{"compound": "Hf4CP", "space_group": "I41md", "method": "PBEsol", "cell volume (Z = 4) [Å³]": 439.3}
{"compound": "FrCsAgGaCl6", "space_group": "F-43m, No. 216", "method": "PBEsol", "conventional cell volume [Å³]": 1051, "number of atoms in the cell": 40}
{"compound": "CsBa2TlI6", "space_group": "R3", "method": "PBEsol", "volume of the conventional unit cell (hexagonal axes) [Å³]": 1572, "number of atoms in the cell": 30}
{"compound": "PrPoCl", "space_group": "P4/nmm", "method": "r2SCAN+rVV10", "conventional cell volume (Z = 2) [Å³]": 172.9, "volume per atom [Å³]": 28.82}
{"compound": "Co4As3PSeS3", "space_group": "R3, No. 146", "method": "HSE06", "volume of the unit cell (hexagonal axes, 36 atoms) [Å³]": 513.1}
{"compound": "HgTiO3", "space_group": "P-1", "method": "r2SCAN", "cell volume V (10 atoms) [Å³]": 129.7, "volume per atom [Å³]": 12.97}
{"compound": "ordered Sn0.2Ge0.8Se", "space_group": "C2/m, No. 12", "method": "SevenNet-l3i5 (machine-learned potential)", "unit-cell volume (20 atoms) [Å³]": 478.9}
{"compound": "Tl14Mn2O9", "space_group": "P3, No. 143", "method": "PBE+U", "unit cell volume (Z = 1) [Å³]": 649.2, "volume per atom [Å³]": 25.97}
{"compound": "BaCu2GeSe4", "space_group": "I222, No. 23", "method": "r2SCAN+rVV10", "volume of the conventional unit cell (16 atoms) [Å³]": 405.6, "volume per atom [Å³]": 25.35}
{"compound": "LiGaNpCl6", "space_group": "P4_2nm, No. 102", "method": "r2SCAN+U", "unit cell volume [Å³]": 506.3, "number of formula units Z": 2, "volume per atom [Å³]": 28.13}
{"compound": "GeS4", "space_group": "P2_1, No. 4", "method": "r2SCAN+rVV10", "unit-cell volume (40 atoms) [Å³]": 982.8}
{"compound": "CdHgSSe", "space_group": "P3m1", "method": "PET-OMat-S (machine-learned potential)", "unit cell volume [Å³]": 113.8, "number of formula units Z": 1, "volume per atom [Å³]": 28.44}
{"compound": "RbInO2", "space_group": "P3_121, No. 152", "method": "r2SCAN+rVV10", "unit cell volume [Å³]": 235.9, "number of atoms in the cell": 12, "volume per atom [Å³]": 19.66}
{"compound": "Re2MoO9", "space_group": "P4/mmm", "method": "PBE", "conventional cell volume [Å³]": 164.7, "number of formula units Z": 1}
{"compound": "Heusler MnRh2Sn", "method": "MACE-MPA-0 (machine-learned potential)", "volume of the conventional unit cell (Z = 4) [Å³]": 250.3}
{"compound": "Bi25O24Cl27", "space_group": "P1, No. 1", "method": "r2SCAN+rVV10", "unit-cell volume [Å³]": 1597, "number of formula units Z": 1}
{"compound": "Ba5V5O14", "space_group": "P-3m1", "method": "PET-OMat-S (machine-learned potential)", "unit cell volume (24 atoms) [Å³]": 364.9, "volume per atom [Å³]": 15.21}
{"compound": "YHfZr2", "space_group": "Cmmm", "method": "PBEsol", "unit cell volume (8 atoms) [Å³]": 188.5}
{"compound": "CFN", "space_group": "Pmmn, No. 59", "method": "r2SCAN+D3(BJ)", "unit cell volume [Å³]": 102.1, "number of atoms in the cell": 6}
{"compound": "Ge3S2Se", "space_group": "P-3m1", "method": "PBEsol", "cell volume V (6 atoms) [Å³]": 118.6}
{"compound": "Pt4Ag2InGa", "space_group": "P4/mmm", "method": "r2SCAN", "cell volume V [Å³]": 258.3, "number of formula units Z": 2}
{"compound": "EuSn2Sb2", "space_group": "P-3m1, No. 164", "method": "r2SCAN+rVV10", "unit cell volume [Å³]": 165.9, "number of atoms in the cell": 5}
{"compound": "Zn2Sc2O5", "space_group": "Cc", "method": "r2SCAN", "unit-cell volume (Z = 4) [Å³]": 418.3}
{"compound": "ScGaTe2H2", "space_group": "Pmm2", "method": "PET-MAD-S 1.6 (machine-learned potential)", "volume of the unit cell [Å³]": 111.4, "number of formula units Z": 1, "volume per atom [Å³]": 18.57}